DFT results

AFQMC predicts that Ca2SeTe (P4/mmm, no. 123) has an E_coh of 4.171 eV per atom.
r²SCAN predicts that NpNi2Na2Se4 (P-1, no. 2) has an E_coh of 3.96 eV per atom, a ρ_calc of 5.98 g/cc and an energy of formation including the spin-orbit interaction of -1.068 eV per atom.
r²SCAN predicts that ZnMg2Sr8 (C2/m, no. 12) has an E_coh of 1.76 eV per atom and a ρ_calc of 2.80 g/cc.